With PBEsol with the coupling to phonons, we obtain for titanium silicon carbide (Ti<sub>3</sub>SiC<sub>2</sub>) (P6<sub>3</sub>/mmc) a γ of 6.48 mJ/(mol K²). In experiments on it, the Sommerfeld coefficient is 5.208 mJ/(mol K²). Calculations on Mo<sub>3</sub>VTe<sub>8</sub> (Pmm2) with PBEsol+DMFT yield a γ of 16.33 mJ/(mol K²). Calculations on ordered Hf<sub>0.5</sub>Ti<sub>0.5</sub>Se<sub>1.5</sub>Te<sub>0.5</sub> (P3m1) with PBEsol+DMFT yield a γ of 2.499 mJ/(mol K²). With r2SCAN, we obtain for K<sub>2</sub>Cu<sub>2</sub>ThS<sub>4</sub> (C2/m) a constant-volume heat capacity (Cv, 50 K) of 75.6 J/(mol K), a constant-volume heat capacity (Cv, 100 K) of 147.6 J/(mol K), a constant-volume heat capacity (Cv, 200 K) of 198.0 J/(mol K), a constant-volume heat capacity (Cv, 298 K) of 211.5 J/(mol K), a constant-volume heat capacity (Cv, 600 K) of 221.4 J/(mol K) and a constant-volume heat capacity (Cv, 1000 K) of 223.2 J/(mol K). Calculations on Ba<sub>2</sub>Ni<sub>3</sub>Sb<sub>2</sub>O<sub>2</sub> (I4/mmm) with PBEsol+DMFT yield a γ of 24.273 mJ/(mol K²). With r2SCAN, we obtain for ScNi2B4 (Immm) a convex hull distance ΔE<sub>hull</sub> of 95 meV per atom, a cohesive energy per atom of 5.91 eV atom⁻¹, a total DOS at the Fermi energy of 0.50 per eV per atom, a bare Sommerfeld coefficient of 8.26 mJ/(mol K²) and a mass per unit volume of 5.56 g/cm^3. With r2SCAN, we obtain for InGa<sub>4</sub>Al (C2/m) a convex hull distance ΔE<sub>hull</sub> of 80 meV per atom, a cohesive energy per atom of 2.81 eV atom⁻¹, a total DOS at the Fermi energy of 0.31 per eV per atom, a bare Sommerfeld coefficient of 4.44 mJ/(mol K²) and a mass per unit volume of 5.63 g/cm^3. Calculations on magnesium tetraboride (MgB<sub>4</sub>) (Pnma) with r2SCAN, harmonic yield a r2SCAN first phonon gap ω<sub>top</sub>/ω<sub>bottom</sub> (no gap = 1) of 1.07, a zero-point energy (r2SCAN) of 110.3 meV per atom and a r²SCAN-calculated S<sub>vib</sub> at 298 K of 49.5 J/(mol K). Experiment gives MgB4 (Pnma) a standard entropy of 51.9 J/(mol K) (298 K). With r2SCAN, we obtain for Fe<sub>2</sub>Pd<sub>3</sub>Cu<sub>3</sub> (Immm) a convex hull distance ΔE<sub>hull</sub> of 62 meV per atom, a cohesive energy per atom of 4.23 eV atom⁻¹, a total DOS at the Fermi energy of 0.51 per eV per atom, a bare Sommerfeld coefficient of 9.68 mJ/(mol K²) and a mass per unit volume of 9.90 g/cm^3. Calculations on Sc2Mn2Co15 (R-3m) with r2SCAN yield a convex hull distance ΔE<sub>hull</sub> of 38 meV per atom, a cohesive energy per atom of 4.61 eV atom⁻¹, a total DOS at the Fermi energy of 0.60 per eV per atom, a bare Sommerfeld coefficient of 26.6 mJ/(mol K²) and a mass per unit volume of 7.66 g/cm^3. With r2SCAN, we obtain for BaSr<sub>6</sub>Ir (C2/c) a convex hull distance ΔE<sub>hull</sub> of 11 meV per atom, a cohesive energy per atom of 2.62 eV atom⁻¹, a total DOS at the Fermi energy of 0.69 per eV per atom, a bare Sommerfeld coefficient of 13.04 mJ/(mol K²), a mass per unit volume of 3.45 g/cm^3 and a spin-orbit-corrected formation energy per atom of -0.115 eV atom⁻¹. With r2SCAN, we obtain for Ti<sub>3</sub>GaC (Cmmm) a convex hull distance ΔE<sub>hull</sub> of 83 meV per atom, a cohesive energy per atom of 5.58 eV atom⁻¹, a total DOS at the Fermi energy of 0.53 per eV per atom, a bare Sommerfeld coefficient of 6.25 mJ/(mol K²) and a mass per unit volume of 5.21 g/cm^3. Calculations on NaPb2Fe2N3 (C2/c) with PBEsol+DMFT yield a γ of 13.712 mJ/(mol K²). Calculations on Hf (Im-3m) with r2SCAN yield a convex hull distance ΔE<sub>hull</sub> of 208 meV per atom, a cohesive energy per atom of 6.15 eV atom⁻¹, a total DOS at the Fermi energy of 1.79 per eV per atom, a bare Sommerfeld coefficient of 4.21 mJ/(mol K²), a mass per unit volume of 13.38 g/cm^3 and a spin-orbit-corrected formation energy per atom of 0.208 eV atom⁻¹. Experiment gives it a density of 12.61 g/cm³ (bcc, 2273 K). Experiment gives Hf (P63/mmc) a cohesive energy of 6.44 eV per atom (0 K) and a Sommerfeld coefficient of 2.15 mJ/(mol K²). With r2SCAN+rVV10, we obtain for NiMnFeTe<sub>3</sub> (P2<sub>1</sub>/m) a convex hull distance ΔE<sub>hull</sub> of 39 meV per atom, a cohesive energy per atom of 3.74 eV atom⁻¹, a total DOS at the Fermi energy of 0.45 per eV per atom, a bare Sommerfeld coefficient of 6.30 mJ/(mol K²), a mass per unit volume of 6.57 g/cm^3 and a spin-orbit-corrected formation energy per atom of -0.269 eV atom⁻¹. With r2SCAN, we obtain for stoichiometric CoSn<sub>3</sub> a ΔV/V on formation from the elements of -11.6 %, an enthalpy of formation of -1.168 kJ/mol, an E<sub>hull</sub> (compound itself excluded from the hull) of 1.16 kJ/mol, an elastic modulus (E) of 124 GPa, an incompressibility of 78 GPa and a shear modulus of 50 GPa. Calculations on MoCo5Pt6 (Immm) (at 4 GPa) with PBEsol+DMFT yield a γ of 141.1 mJ/(mol K²). Calculations on CaZn<sub>2</sub>In<sub>2</sub> (I4/mmm) with r2SCAN yield a convex hull distance ΔE<sub>hull</sub> of 43 meV per atom, a cohesive energy per atom of 2.31 eV atom⁻¹, a total DOS at the Fermi energy of 0.36 per eV per atom, a bare Sommerfeld coefficient of 4.20 mJ/(mol K²) and a mass per unit volume of 5.97 g/cm^3. With r2SCAN, we obtain for La2YCu2Al7 (R-3m) a convex hull distance ΔE<sub>hull</sub> of 35 meV per atom, a cohesive energy per atom of 4.24 eV atom⁻¹, a total DOS at the Fermi energy of 0.39 per eV per atom, a bare Sommerfeld coefficient of 10.9 mJ/(mol K²) and a mass per unit volume of 4.86 g/cm^3. With PBEsol+DMFT, we obtain for A15 Mo<sub>3</sub>Al (Pm-3n) a γ of 4.524 mJ/(mol K²). Calculations on tin triphosphide (SnP<sub>3</sub>) (R-3m) (element: Sn) with r2SCAN+rVV10, harmonic, at constant volume yield a harmonic phonon specific heat C<sub>ph</sub> at 298 K using the r2SCAN functional of 88.0 J/(mol K). Calculations on Rb2TlNpSe4 (P2/m) with r2SCAN+rVV10 yield a convex hull distance ΔE<sub>hull</sub> of 54 meV per atom, a cohesive energy per atom of 3.72 eV atom⁻¹, a total DOS at the Fermi energy of 0.24 per eV per atom, a bare Sommerfeld coefficient of 4.56 mJ/(mol K²), a mass per unit volume of 6.12 g/cm^3 and a spin-orbit-corrected formation energy per atom of -1.230 eV atom⁻¹. Calculations on TiIn (P4/mmm) with PBEsol+DMFT yield a γ of 9.158 mJ/(mol K²). With r2SCAN, we obtain for TiVFe (Amm2) a convex hull distance ΔE<sub>hull</sub> of 35 meV per atom, a cohesive energy per atom of 4.79 eV atom⁻¹, a total DOS at the Fermi energy of 0.58 per eV per atom, a bare Sommerfeld coefficient of 4.08 mJ/(mol K²) and a mass per unit volume of 6.26 g/cm^3. With r2SCAN, we obtain for TiCrB (C2/m) a convex hull distance ΔE<sub>hull</sub> of 107 meV per atom, a cohesive energy per atom of 5.28 eV atom⁻¹, a total DOS at the Fermi energy of 0.56 per eV per atom, a bare Sommerfeld coefficient of 3.99 mJ/(mol K²) and a mass per unit volume of 5.63 g/cm^3. With r2SCAN, we obtain for Ca2HfTiAs4 (P2/m) a convex hull distance ΔE<sub>hull</sub> of 8 meV per atom, a cohesive energy per atom of 4.60 eV atom⁻¹, a total DOS at the Fermi energy of 0.16 per eV per atom, a bare Sommerfeld coefficient of 3.04 mJ/(mol K²), a mass per unit volume of 5.72 g/cm^3 and a spin-orbit-corrected formation energy per atom of -1.263 eV atom⁻¹. With r2SCAN, we obtain for CaIr<sub>2</sub>Ga<sub>2</sub> (P4/nmm) a convex hull distance ΔE<sub>hull</sub> of 0.0 meV per atom, a cohesive energy per atom of 5.06 eV atom⁻¹, a total DOS at the Fermi energy of 0.32 per eV per atom, a bare Sommerfeld coefficient of 3.70 mJ/(mol K²), a mass per unit volume of 10.31 g/cm^3 and a spin-orbit-corrected formation energy per atom of -0.639 eV atom⁻¹. Calculations on ordered Ge<sub>0.5</sub>Si<sub>0.5</sub>O<sub>2</sub> (Cmmm) with r2SCAN yield a lowest ω<sub>opt</sub>(Γ) (< 0 if imaginary) of 196.0 cm⁻¹, an orientation-averaged linear thermal expansion coefficient α<sub>L</sub>(300 K) of 4.260 ×10⁻⁶ K⁻¹, a Gruneisen gamma at 300 K of 1.190, a C<sub>P</sub>(T = 300 K) of 46.17 J/(mol K) and an absolute entropy at 298.15 K of 31.86 J/(mol K). Calculations on CrNiPdPt (I-4m2) with r2SCAN yield a convex hull distance ΔE<sub>hull</sub> of 60 meV per atom, a cohesive energy per atom of 4.67 eV atom⁻¹, a total DOS at the Fermi energy of 0.90 per eV per atom, a bare Sommerfeld coefficient of 8.48 mJ/(mol K²), a mass per unit volume of 12.54 g/cm^3 and a spin-orbit-corrected formation energy per atom of -0.182 eV atom⁻¹. With a learned potential, harmonic, at constant volume, without any electrons' part, on a structure that the potential relaxed and DFT didn't, we obtain for SnSeS (P2<sub>1</sub>/c) a harmonic heat capacity at 298 K by a learned potential of 69.3 J/(mol K). Calculations on ordered TiTa<sub>0.5</sub>Nb<sub>0.5</sub> (Cmcm) with r2SCAN yield a convex hull distance ΔE<sub>hull</sub> of 60 meV per atom, a cohesive energy per atom of 5.88 eV atom⁻¹, a total DOS at the Fermi energy of 1.24 per eV per atom, a bare Sommerfeld coefficient of 5.86 mJ/(mol K²), a mass per unit volume of 8.66 g/cm^3 and a spin-orbit-corrected formation energy per atom of 0.055 eV atom⁻¹. With r2SCAN, harmonic, we obtain for Ti<sub>2</sub>AlN (P6<sub>3</sub>/mmc) a r²SCAN-calculated S<sub>vib</sub> at 298 K of 70.4 J/(mol K), an ω<sub>max</sub>(Γ) (r2SCAN, no LO-TO splitting) of 601 cm⁻¹, a wavenumber of the largest imaginary mode at the r²SCAN level (written as negative, 0 if absent) of 0 cm⁻¹, a r2SCAN wavenumber of the lowest Γ-point optical phonon (negative when imaginary) of 108 cm⁻¹, an average phonon frequency ⟨ω⟩ calculated with r2SCAN of 345 cm⁻¹ and a zero-point energy (r2SCAN) of 64.2 meV per atom.